DFT results

Calculations on Ti5SiB2 (I4/mcm) with r2SCAN yield a magnon bandwidth of 616 meV. Calculations on CdIrCl6 (C2) with r2SCAN yield a magnon bandwidth of 144 meV.